With HSE06 hybrid DFT, we obtain for CuNaPbS₂ (space group P2/c) a calculated band gap of 1.80 eV.

With r²SCAN+rVV10, we obtain for ICl₅ (iodine pentachloride) (space group Pm) a colour CIELAB (L*) of 50, a colour CIELAB (a*) of -3, a colour CIELAB (b*) of 1 and a colour CIELAB (C*) of 3.

With r2SCAN meta-GGA, we obtain for Al₄Mn₃ (space group C2/m) a log moment slope with log volume of 1.48 and a hydrostatic bulk modulus of 70.9 GPa.

With r2SCAN meta-GGA, we obtain for Hf3NbRu2 (space group P4/mmm) a nearest neighbours (Hf–Ru) of 2.80 Å and a nearest neighbours (Hf–Nb) of 2.98 Å.